DFT results

LaB$_{2}$ (I4/mmm)
functional: PBE+D3(BJ)
volume of the conventional unit cell: 111.5 Å³
number of formula units Z: 2

BeGaBS$_{4}$ (I222)
functional: HSEsol
volume of the conventional unit cell (Z = 2): 263.1 Å³
volume per atom: 18.79 Å³

LaCu2In (Fm-3m)
functional: r2SCAN
volume of the conventional unit cell: 321.6 Å³
number of formula units Z: 4

S (P3121)
functional: RPBE
remark: doubtful: it relaxed to a cell whose proportions differ from the given one's by over 8%
volume of the conventional unit cell: 105.4 Å³
number of atoms in the cell: 3

W2IrCo5 (Amm2)
functional: PBEsol
volume of the conventional unit cell: 189.1 Å³
number of atoms in the cell: 16

Nb$_{4}$PtSiSb$_{2}$ (I4/mcm)
functional: r2SCAN
volume of the conventional unit cell: 568.6 Å³
number of atoms in the cell: 32
volume per atom: 17.77 Å³

Ta$_{2}$WTiC$_{2}$ (Pm)
functional: PBEsol
volume of the conventional unit cell: 77.82 Å³
number of atoms in the cell: 6

ilmenite-type MnSnO$_{3}$
functional: SevenNet-0 (machine-learned potential)
volume of the conventional unit cell (hexagonal axes): 378.4 Å³
number of formula units Z: 6